First-principles data

HSE06 run on amorphous Ga2O3, Mo on Ga's site (remark: this method failed its lab check; a learned potential made the glass) finished: standard deviation over sites of the transition level above valence band (+3/+2) = 0.40 eV, standard deviation over sites of the transition level above valence band (+2/+1) = 0.40 eV, standard deviation over sites of the transition level above valence band (+1/0) = 0.11 eV
HSE06 run on glassy GeO₂, Mn replacing Ge (Mn_Ge) (remark: this method failed its lab check; a learned potential made the glass) finished: standard deviation over sites of the transition level above valence band (+1/0) = 0.43 eV, standard deviation over sites of the transition level above valence band (0/-1) = 0.23 eV, standard deviation over sites of the transition level above valence band (-1/-2) = 0.41 eV